Computed values

Crystal; Symmetry; System; Method; Polarization anisotropy of the absorption onset [eV]; Optical absorption coefficient α at 589 nm [per μm]; Photovoltaic efficiency limit for an absorber thickness of 500 nm [%]; ion-clamped dielectric constant within the independent-particle approximation (IPA); Constringence
NaMnVO4; Pnma; gap: HSE06, wavelength: 589, thickness: 500; r2SCAN+U with independent particles and HSE06's gap; 0.02; 0.00; 0.9; 4.15; 15.4